Calculated properties

When In₃Ru₂Ti₃ [#189] is calculated with optPBE-vdW, the unit cell volume is 144.3 Å³ and the number of formula units Z is 1.
When Sn₄InMg [#12] is calculated with DFT-r2SCAN, the unit cell volume is 317.9 Å³, the number of atoms in the cell is 12 and the volume per atom is 26.49 Å³.
We ran DFT-r2SCAN on wurtzite ZnS and found that its unit cell volume (4 atoms) is 78.36 Å³ and its volume per atom is 19.59 Å³.
When Cu₄RhTa [#216] is calculated with MACE-MPA-0 (machine-learned potential), the unit cell volume is 306.3 Å³, the number of atoms in the cell is 24 and the volume per atom is 12.76 Å³.
When L12 Rh₃Ta [#221] is calculated with DFT-r2SCAN, the unit cell volume is 57.68 Å³ and the number of formula units Z is 1.
When Al₃LaTe₆ [#12] is calculated with r2SCAN+rVV10, the unit cell volume is 1408 Å³, the number of atoms in the cell is 40 and the volume per atom is 35.19 Å³.
We ran HISS on Y₂C₃N₆ [#12] and found that its unit cell volume (22 atoms) is 277.4 Å³.
We ran DFT-r2SCAN on CoCr₃Ti₂ [#166] and found that its unit cell volume (hexagonal axes) is 239.9 Å³ and its number of atoms in the cell is 18.
When PtNi2 [Cmcm] is calculated with r2SCAN+rVV10, the unit cell volume is 145.8 Å³ and the number of atoms in the cell is 12.
We ran r2SCAN+rVV10 on NbNBr [#166] and found that its unit cell volume (hexagonal axes) is 313.7 Å³ and its number of atoms in the cell is 18.
We ran DFT-r2SCAN on ZnRuPtZr [#216] and found that its unit cell volume is 251.9 Å³ and its number of formula units Z is 4.
When Sn₂RhCoLa [#129] is calculated with DFT-r2SCAN, the unit cell volume (Z = 2) is 210.8 Å³.